According to HSE06 with spin–orbit coupling, electrons in C7H5KOS (C2/c) has a thermoelectric power at 900 K and a carrier density of 1e+18 cm⁻³ of -710 μV K⁻¹, a thermoelectric power at 900 K and a carrier density of 1e+19 cm⁻³ of -512 μV K⁻¹, a thermoelectric power at 900 K and a carrier density of 1e+20 cm⁻³ of -315 μV K⁻¹ and a thermoelectric power at 900 K and a carrier density of 1e+21 cm⁻³ of -133 μV K⁻¹.

According to HSE06+D3, Cu2TeCl6 (R-3) has a lowest zone-center optical phonon frequency (negative if imaginary) of 53.82 cm⁻¹.

According to DFT-r2SCAN, palladium diarsenide (PdAs₂) (#205) has a total magnetic moment per atom of 0.00 μ_B/atom.

At the DFT-r2SCAN level, Ba5In2As (I4/mcm) shows a Bader partial charge averaged over Ba sites of 1.03 e, a Bader partial charge averaged over In sites of -1.53 e and a Bader partial charge averaged over As sites of -1.99 e.

At the r2SCAN+U level, Cu₂NiSiO₅ (#12) shows a shear modulus of elasticity of 50 GPa and an elastic modulus of 132 GPa.

According to DFT-r2SCAN, La₂OS₂ (#62) (absolute temperature 600 K) has a cubic anharmonic force as a percentage of the harmonic force at classical thermal displacements of 22, a four-phonon scattering as a percentage of all scattering of heat-carrying phonons of 9 and a wave-like tunneling share of κL in percent of 14.

At the DFT-r2SCAN level, a (130) slab of Ca₃C₃Cl₂ (#63) (Cl-terminated, with Ca beneath) shows an energy of occupied surface states above the valence band maximum of 0.18 eV and a mean in-plane tensile surface stress of 0.8 N/m.

According to r2SCAN+rVV10, SbTe₃ (#123) has a bulk elastic modulus of 58 GPa.